Computed values

[DFT-r2SCAN] Sc₈NiCu₂ in #12: Sc 3d electron count per atom (filled states) = 1.9, mean energy of the filled scandium 3d states measured from the Fermi level = -1.29 eV, Ni 3d electron count per atom (filled states) = 8.8, mean energy of the filled nickel 3d states measured from the Fermi level = -2.34 eV, Cu 3d electron count per atom (filled states) = 9.6, mean energy of the filled copper 3d states measured from the Fermi level = -3.49 eV
[r2SCAN+rVV10] C5H6ClN3O2 in P-1: C 2p electron count per atom (filled states) = 2.7, DOS-weighted average of E − E_VBM over occupied C 2p states = -5.25 eV, H 1s electron count per atom (filled states) = 0.7, DOS-weighted average of E − E_VBM over occupied H 1s states = -5.16 eV, O 2p electron count per atom (filled states) = 4.4, DOS-weighted average of E − E_VBM over occupied O 2p states = -3.38 eV
[DFT-r2SCAN] Y₆AlSe₃S₂ in #12: Y 4d electron count per atom (filled states) = 2.1, Al 3p electron count per atom (filled states) = 2.4, mean energy of the filled aluminum 3p states measured from the Fermi level = -1.33 eV, Se 4p electron count per atom (filled states) = 4.6, mean energy of the filled selenium 4p states measured from the Fermi level = -4.83 eV, S 3p electron count per atom (filled states) = 4.6
[DFT-r2SCAN] ErVO₄ in #141: Er 5d electron count per atom (filled states) = 1.1, DOS-weighted average of E − E_VBM over occupied Er 5d states = -2.65 eV, V 3d electron count per atom (filled states) = 2.9, DOS-weighted average of E − E_VBM over occupied V 3d states = -3.05 eV, O 2p electron count per atom (filled states) = 4.8, DOS-weighted average of E − E_VBM over occupied O 2p states = -1.98 eV
[DFT-r2SCAN] KTlO2 in R-3m: K 3p electron count per atom (filled states) = 5.9, DOS-weighted average of E − E_VBM over occupied K 3p states = -12.18 eV, Tl 6s electron count per atom (filled states) = 0.8, DOS-weighted average of E − E_VBM over occupied Tl 6s states = -4.74 eV, Tl 6p electron count per atom (filled states) = 0.7, DOS-weighted average of E − E_VBM over occupied Tl 6p states = -2.21 eV
[DFT-r2SCAN] NaTiVO₅ in #15: Ti 3d electron count per atom (filled states) = 1.9, DOS-weighted average of E − E_VBM over occupied Ti 3d states = -2.93 eV, V 3d electron count per atom (filled states) = 2.9, DOS-weighted average of E − E_VBM over occupied V 3d states = -3.44 eV, O 2p electron count per atom (filled states) = 4.8, DOS-weighted average of E − E_VBM over occupied O 2p states = -2.19 eV
[DFT-r2SCAN] PbGe(BO₃)₂ in #148: Pb 6s electron count per atom (filled states) = 1.9, DOS-weighted average of E − E_VBM over occupied Pb 6s states = -4.96 eV, Pb 6p electron count per atom (filled states) = 0.8, DOS-weighted average of E − E_VBM over occupied Pb 6p states = -3.27 eV, Ge 4s electron count per atom (filled states) = 0.6, DOS-weighted average of E − E_VBM over occupied Ge 4s states = -9.05 eV
[r2SCAN+rVV10] Ba4Bi2S in C2/m: Ba 5p electron count per atom (filled states) = 6.0, DOS-weighted average of E − E_VBM over occupied Ba 5p states = -13.87 eV, Bi 6s electron count per atom (filled states) = 1.8, DOS-weighted average of E − E_VBM over occupied Bi 6s states = -9.55 eV, Bi 6p electron count per atom (filled states) = 4.9, DOS-weighted average of E − E_VBM over occupied Bi 6p states = -1.06 eV
[DFT-r2SCAN] Hf6MnZn5 in Immm: Hf 5d electron count per atom (filled states) = 3.5, mean energy of the filled hafnium 5d states measured from the Fermi level = -2.00 eV, Mn 3d electron count per atom (filled states) = 6.0, mean energy of the filled manganese 3d states measured from the Fermi level = -1.43 eV, Zn 3d electron count per atom (filled states) = 9.9, mean energy of the filled zinc 3d states measured from the Fermi level = -7.38 eV
[r2SCAN+rVV10] RbKHfS₃ in #15: Rb 4p electron count per atom (filled states) = 6.0, DOS-weighted average of E − E_VBM over occupied Rb 4p states = -10.38 eV, K 3p electron count per atom (filled states) = 6.0, DOS-weighted average of E − E_VBM over occupied K 3p states = -12.91 eV, Hf 5d electron count per atom (filled states) = 2.6, S 3p electron count per atom (filled states) = 4.9
[r2SCAN+U] CsCeI4 in C2/c: Cs 5p electron count per atom (filled states) = 6.0, DOS-weighted average of E − E_VBM over occupied Cs 5p states = -7.60 eV, Ce 5d electron count per atom (filled states) = 1.7, Ce 4f electron count per atom (filled states) = 1.2, DOS-weighted average of E − E_VBM over occupied Ce 4f states = -0.46 eV, I 5p electron count per atom (filled states) = 5.4
[r2SCAN+U] CuUO₄ in #14: O 2p electron count per atom (filled states) = 4.6, DOS-weighted average of E − E_VBM over occupied O 2p states = -2.59 eV
[DFT-r2SCAN] VFe₄Ir₁₅ in #123: V 3d electron count per atom (filled states) = 3.8, mean energy of the filled vanadium 3d states measured from the Fermi level = -2.64 eV, Fe 3d electron count per atom (filled states) = 6.5, mean energy of the filled iron 3d states measured from the Fermi level = -3.59 eV, Ir 5d electron count per atom (filled states) = 7.9, mean energy of the filled iridium 5d states measured from the Fermi level = -3.56 eV
[DFT-r2SCAN] Mn₃GeC in #63: Mn 3d electron count per atom (filled states) = 5.7, mean energy of the filled manganese 3d states measured from the Fermi level = -2.73 eV, Ge 4s electron count per atom (filled states) = 1.5, mean energy of the filled germanium 4s states measured from the Fermi level = -9.63 eV, Ge 4p electron count per atom (filled states) = 3.2, mean energy of the filled germanium 4p states measured from the Fermi level = -4.05 eV
[DFT-r2SCAN] Sr₂Ni₁₆Ga in #160: Ni 3d electron count per atom (filled states) = 8.9, mean energy of the filled nickel 3d states measured from the Fermi level = -2.03 eV, Ga 4s electron count per atom (filled states) = 1.4, mean energy of the filled gallium 4s states measured from the Fermi level = -7.64 eV, Ga 4p electron count per atom (filled states) = 2.6, mean energy of the filled gallium 4p states measured from the Fermi level = -4.49 eV
[DFT-r2SCAN] Ta₂O₅ in #59: Ta 5d electron count per atom (filled states) = 2.3, DOS-weighted average of E − E_VBM over occupied Ta 5d states = -4.09 eV, O 2p electron count per atom (filled states) = 4.9, DOS-weighted average of E − E_VBM over occupied O 2p states = -2.78 eV
[r2SCAN+rVV10] Ba₂InBi₂ in #127: Bi 6s electron count per atom (filled states) = 1.8, mean energy of the filled bismuth 6s states measured from the Fermi level = -10.91 eV, Bi 6p electron count per atom (filled states) = 4.1, mean energy of the filled bismuth 6p states measured from the Fermi level = -2.40 eV
[DFT-r2SCAN] Cs2Mg(SeO3)2 in R-3m: Cs 5p electron count per atom (filled states) = 5.9, DOS-weighted average of E − E_VBM over occupied Cs 5p states = -6.68 eV, Se 4p electron count per atom (filled states) = 2.2, DOS-weighted average of E − E_VBM over occupied Se 4p states = -4.42 eV, O 2p electron count per atom (filled states) = 5.0, DOS-weighted average of E − E_VBM over occupied O 2p states = -2.16 eV
[DFT-r2SCAN] LaAu₃Ga₄ in #123: La 5d electron count per atom (filled states) = 2.1, mean energy of the filled lanthanum 5d states measured from the Fermi level = -2.57 eV, La 4f electron count per atom (filled states) = 0.2, mean energy of the filled lanthanum 4f states measured from the Fermi level = -1.73 eV, Au 5d electron count per atom (filled states) = 9.5, mean energy of the filled gold 5d states measured from the Fermi level = -5.41 eV
[r2SCAN+rVV10] C₄H₈Cl₃MnN in #36: N 2p electron count per atom (filled states) = 3.5, DOS-weighted average of E − E_VBM over occupied N 2p states = -7.95 eV, H 1s electron count per atom (filled states) = 0.6, DOS-weighted average of E − E_VBM over occupied H 1s states = -6.61 eV, Mn 3d electron count per atom (filled states) = 5.2, DOS-weighted average of E − E_VBM over occupied Mn 3d states = -2.05 eV
[r2SCAN+rVV10] RhGeTe₄ in #36: Rh 4d electron count per atom (filled states) = 8.3, mean energy of the filled rhodium 4d states measured from the Fermi level = -2.75 eV, Ge 4s electron count per atom (filled states) = 1.6, mean energy of the filled germanium 4s states measured from the Fermi level = -8.56 eV, Ge 4p electron count per atom (filled states) = 2.4, Te 5s electron count per atom (filled states) = 1.9
[DFT-r2SCAN] Pd₂AsTe in #14: Pd 4d electron count per atom (filled states) = 9.2, mean energy of the filled palladium 4d states measured from the Fermi level = -3.49 eV, As 4s electron count per atom (filled states) = 1.7, mean energy of the filled arsenic 4s states measured from the Fermi level = -11.38 eV, As 4p electron count per atom (filled states) = 3.4, mean energy of the filled arsenic 4p states measured from the Fermi level = -4.16 eV
[DFT-r2SCAN] W₂MnRh₉ in #123: W 5d electron count per atom (filled states) = 4.7, mean energy of the filled tungsten 5d states measured from the Fermi level = -3.65 eV, Mn 3d electron count per atom (filled states) = 5.5, mean energy of the filled manganese 3d states measured from the Fermi level = -2.87 eV, Rh 4d electron count per atom (filled states) = 8.2, mean energy of the filled rhodium 4d states measured from the Fermi level = -3.14 eV
[DFT-r2SCAN] HgPdF₄ in #14: Hg 5d electron count per atom (filled states) = 9.9, DOS-weighted average of E − E_VBM over occupied Hg 5d states = -5.05 eV, Pd 4d electron count per atom (filled states) = 8.3, DOS-weighted average of E − E_VBM over occupied Pd 4d states = -1.69 eV, F 2p electron count per atom (filled states) = 5.7, DOS-weighted average of E − E_VBM over occupied F 2p states = -4.02 eV